{"compound": "lithium tantalum oxide (LiTa3O8)", "space_group": "P21/c", "method": "r²SCAN", "ΔE_hull [meV/atom]": 0.0, "cohesion energy [eV atom⁻¹]": 7.06, "crystal density [g/cc]": 8.20, "formation enthalpy with spin-orbit coupling [eV atom⁻¹]": -3.037}
{"compound": "GeS2 (germanium disulfide)", "space_group": "P3121", "method": "r²SCAN", "lowest ω_opt(Γ) (< 0 if imaginary) [cm⁻¹]": 57.09}
{"compound": "rhombohedral gallium fluoride", "system": "Ga self-interstitial (Ga_i)", "method": "HSE06", "(3+/+) defect level above the top of the valence band [eV]": 5.47, "(3+/+) defect level below the bottom of the conduction band [eV]": 2.27}
{"compound": "wurtzite AlN", "space_group": "P63mc", "system": "Si on Al's site next to interstitial N", "method": "HSE06", "remark": "shallow levels aren't counted", "highest stable charge state q_max [e]": 2}
{"compound": "SrSnTeO6", "space_group": "P312", "system": "T = 300 K", "method": "r²SCAN", "median velocity of phonons carrying heat along the worst-conducting direction [km s⁻¹]": 1.6, "median τ of heat-carrying phonons along the direction of lowest κ [ps]": 15}
{"compound": "intermetallic Ti5MoFe4", "space_group": "P4/mmm", "method": "r²SCAN", "EFG Vzz (Mo) [×10²¹ V/m²]": 2.36, "EFG asymmetry (Mo)": 0.00, "magnitude of the Mo quadrupole coupling constant [MHz]": 1.25, "highest pure quadrupole resonance frequency of molybdenum [MHz]": 0.376}
{"compound": "cesium scandium cobalt bromide (Cs2ScCoBr6)", "space_group": "P-3m1", "system": "(10-10) surface, 13.1 Å thin film", "method": "r²SCAN", "maximum site-projected spin moment [Bohr magnetons]": 1.981}
{"compound": "BAl2N3", "space_group": "Cc", "system": "-1% isotropic strain within the (100) plane", "method": "PBEsol", "volume [Å³ per atom]": 8.6}
{"compound": "Y6SiSe5", "space_group": "C2/m", "method": "r²SCAN", "rigidity modulus [GPa]": 46.2, "Young's modulus E [GPa]": 116, "Poisson coefficient": 0.25, "crystal density [g/cc]": 5.46, "bulk modulus [GPa]": 77.8, "universal anisotropy index A^U": 1.1}
{"compound": "Hf2Ga3 on β-Ga2O3(100)", "method": "r²SCAN", "interfacial energy [J/m²]": -0.26}
{"compound": "UON", "space_group": "Pnma", "method": "r²SCAN", "electron effective mass along the b axis [m_0]": 3.5, "electron m* (∥ a) [m_0]": 8.6, "electron effective mass along the c axis [m_0]": 17}
{"compound": "aluminum chromium oxide (AlCrO2)", "space_group": "R-3m", "method": "HSE06", "maximum magnetic moment on an individual atom [Bohr magnetons]": 3.02, "μ_0M_s [T]": 0.00}
{"compound": "intermetallic Sc6RhIn5", "space_group": "Cmmm", "method": "r²SCAN", "EFG Vzz (Rh) [×10²¹ V/m²]": -4.52, "EFG asymmetry (Rh)": 0.12}
{"compound": "BaCr2O7", "space_group": "C2/c", "method": "r²SCAN", "formation energy per atom [eV atom⁻¹]": -2.22}
{"compound": "Sr3Mn2GaO9", "space_group": "P-3m1", "method": "r2SCAN+U", "DOS at EF [per eV per atom]": 0.21}
{"compound": "DyHg3", "space_group": "P63/mmc", "method": "r²SCAN", "perceptual lightness L*": 85, "CIELAB b*": 5}
{"compound": "ordered AlP0.8As0.2", "space_group": "I-4m2", "method": "PBEsol", "bulk elastic modulus [GPa]": 84}
{"compound": "YZn(111) on Pa(110)", "method": "r2SCAN+rVV10", "interface separation energy [J/m²]": 2.58, "shortest interatomic distance across the interface [Å]": 2.92, "work function of YZn minus that of Pa [eV]": 0.146}
{"compound": "Ba2AlRuO6", "space_group": "R-3m", "method": "r²SCAN", "hole effective mass mh* in the (001) plane [m_0]": 4.5, "hole effective mass along c [m_0]": 9.7}
{"compound": "lanthanum molybdenum oxide (La6MoO12)", "space_group": "R-3", "system": "mobile electrons", "method": "r2SCAN + SOC", "remark": "The electrons are so heavy that they may hop rather than move in bands, which the calculation assumes", "peak τ-scaled power factor σS²/τ at 300 K [×10¹⁰ W/(m K² s)]": 3.1, "peak τ-scaled power factor σS²/τ at 600 K [×10¹⁰ W/(m K² s)]": 2.2, "peak τ-scaled power factor σS²/τ at 900 K [×10¹⁰ W/(m K² s)]": 1.8}
{"compound": "strontium scandium hafnium oxide (Sr2ScHfO6)", "space_group": "C2/m", "method": "r²SCAN", "volume [Å³ per atom]": 13.7}
{"compound": "YAgCr2O8", "space_group": "I-4m2", "system": "at 300 K", "method": "r²SCAN", "phonon thermal conductivity along the a axis [W/m-K]": 2.0, "κph ∥ b [W/m-K]": 2.0, "lattice thermal conductivity along the c axis [W/m-K]": 2.2}
{"compound": "intermetallic Y4Pd2In5", "space_group": "P2/m", "method": "r²SCAN", "wavelength at the reflectance minimum [nm]": 410, "R at the reflectance dip [%]": 46}
{"compound": "intermetallic Zr5AuBi3", "space_group": "P63/mcm", "method": "r²SCAN", "EFG Vzz (Bi) [×10²¹ V/m²]": 7.83, "EFG asymmetry (Bi)": 0.16, "magnitude of the Bi quadrupole coupling constant [MHz]": 79.9, "highest pure quadrupole resonance frequency of bismuth [MHz]": 13.3}
{"compound": "intermetallic Mg3Pd3Zn2", "space_group": "Immm", "method": "r²SCAN", "imaginary part of the dielectric constant due to interband transitions at 3 eV": 7.0, "imaginary part of the dielectric constant due to interband transitions at 5 eV": 4.7}
{"compound": "K2Zn3SiAs4", "space_group": "Ibam", "method": "r²SCAN", "rigidity modulus [GPa]": 17, "Young's modulus E [GPa]": 43}
{"compound": "intermetallic SrCu2Au10", "space_group": "Fmmm", "method": "r²SCAN", "volume-normalised absorption cross-section of a small spherical particle in water over 400–700 nm [μm²/μm³]": 27, "volume-normalised absorption cross-section of a small spherical particle in water over 700–1350 nm [μm²/μm³]": 3.2}
{"compound": "gadolinium titanium germanide (Gd2Ti3Ge4)", "space_group": "Pnma", "method": "r²SCAN", "volume [Å³ per atom]": 19.1}
{"compound": "potassium barium plutonium oxide (K3Ba2PuO6)", "space_group": "C2/m", "method": "r2SCAN+U", "Pu 5f PDOS per atom integrated over occupied states": 4.6, "occupied Pu 5f band center relative to the valence band maximum [eV]": -1.55, "O 2p PDOS per atom integrated over occupied states": 5.1, "occupied O 2p band center relative to the valence band maximum [eV]": -1.76}
{"compound": "ordered Cs0.25K0.25Na0.5MgAs", "space_group": "I4mm", "method": "TASK", "electron band mass [m_0]": 0.32}
{"compound": "vanadium manganese germanide (V3Mn4Ge)", "space_group": "Pmmm", "method": "r²SCAN", "Ge 4p PDOS per atom integrated over occupied states": 3.4, "Ge 4p-band center vs. EF (occupied states) [eV]": -4.09}
{"compound": "zircon-type scandium arsenate", "method": "GW (G0W0@r2SCAN)", "theoretical smallest direct band-gap energy Eg,dir [eV]": 6.88, "QP weight at the VBM": 0.77, "QP weight at the CBM": 0.82, "bandgap calculated with spin–orbit coupling (SOC) [eV]": 6.88, "theoretical SOC-corrected minimum direct gap [eV]": 6.88}